[r2SCAN+SOC] tetragonal TaW3Mo2 in P4/mmm, #123: unit cell volume = 96.71 Å³, number of formula units Z = 1
[PBE] hexagonal diamond Si in P6_3/mmc, #194: unit cell volume = 81.67 Å³, number of atoms in the cell = 4, volume per atom = 20.42 Å³
[PBEsol] tetragonal AgCu2Br4 in I-4, #82: unit cell volume = 359.9 Å³, number of atoms in the cell = 14, volume per atom = 25.71 Å³
[r2SCAN] W6Ge in P4/nmm: unit cell volume (28 atoms) = 450.8 Å³, volume per atom = 16.10 Å³
[PBEsol] trigonal MgCdTe2 in P3m1, #156: unit cell volume = 135.1 Å³, number of formula units Z = 1
[PBE+U] cubic TlCr3F10 in Fm-3m, #225: unit cell volume = 1298 Å³, number of atoms in the cell = 112
[r2SCAN+rVV10] hexagonal Sc2GaS in P6_3/mmc, #194: unit cell volume (8 atoms) = 153.6 Å³
[PET-OMat-S+D3(BJ) (machine-learned potential)] trigonal Mg2Cl3Br in P3m1, #156: unit cell volume = 138.1 Å³, number of formula units Z = 1
[optB88-vdW] B20 CoSi in P2_13, #198: unit cell volume (Z = 4) = 87.60 Å³, volume per atom = 10.95 Å³
[PBE+D3(BJ)] rhombohedral AlP in R-3m, #166: unit cell volume (hexagonal axes, 12 atoms) = 249.7 Å³
[MACE-MPA-0 (machine-learned potential)] Hg6Si2O7 in C2/m: unit cell volume (30 atoms) = 550.0 Å³, volume per atom = 18.33 Å³
[PET-OMat-S (machine-learned potential)] Nb2Pb in I4/mmm: unit cell volume (Z = 2) = 121.8 Å³